Calculated properties

AlMo₃V₂ [C2/m, no. 12] by DFT (r2SCAN) => energy above hull (E_hull) 85 meV per atom, cohesive energy per atom 5.11 eV/atom, density of states at the Fermi energy 0.72 per eV per atom, bare linear specific-heat coefficient γ_b 10.14 mJ/(mol K²), theoretical density 7.84 g/cc
MgAg12Al6 [R-3] by DFT (r2SCAN) => energy above hull (E_hull) 25 meV per atom, cohesive energy per atom 3.09 eV/atom, density of states at the Fermi energy 0.24 per eV per atom, bare linear specific-heat coefficient γ_b 10.8 mJ/(mol K²), theoretical density 7.81 g/cc
Al₄Ca₂NiSn₂ [I4/mmm, no. 139] by DFT (r2SCAN) => energy above hull (E_hull) 21 meV per atom, cohesive energy per atom 3.80 eV/atom, density of states at the Fermi energy 0.34 per eV per atom, bare linear specific-heat coefficient γ_b 7.20 mJ/(mol K²), theoretical density 4.23 g/cc, formation energy E_f calculated with spin–orbit coupling (SOC) -0.498 eV/atom
Y3ScO6 [Cmc21] by DFT (r2SCAN) => C_V at 50 K 24 J/(mol K), C_V at 100 K 78 J/(mol K), C_V at 200 K 159 J/(mol K), C_V at 298 K 198 J/(mol K), C_V at 600 K 234 J/(mol K), C_V at 1000 K 244 J/(mol K)
CrRu₂Y₂ [Immm, no. 71] by PBEsol+DMFT => coefficient of the T-linear term in the electronic heat capacity 21.265 mJ/(mol K²)
HoMn₂ [Fd3̄m, no. 227] by DFT (r2SCAN) => energy above hull (E_hull) 0.0 meV per atom, density of states at the Fermi energy 0.65 per eV per atom, bare linear specific-heat coefficient γ_b 4.59 mJ/(mol K²), theoretical density 7.74 g/cc, total mag. moment w/o 4f contribution 0.00 μB per formula unit
Ba₂CeO₆Rb₃ [C2/m, no. 12] by DFT (r2SCAN) => energy above hull (E_hull) 44 meV per atom, cohesive energy per atom 4.63 eV/atom, density of states at the Fermi energy 0.81 per eV per atom, bare linear specific-heat coefficient γ_b 23.0 mJ/(mol K²), theoretical density 5.13 g/cc
IrSiTi [Pnma, no. 62] by PET-OMAD-S (machine-learned potential) => minimum optical phonon frequency ω_min at the Γ point (imaginary modes negative) 90.63 cm-1, α_V/3 (300 K) 8.257 10⁻⁶/K, thermodynamic Grüneisen parameter γ_th at 300 K 1.963, molar heat capacity at constant pressure and 300 K 67.17 J/(mol K), standard entropy at 298.15 K 80.94 J/(mol K)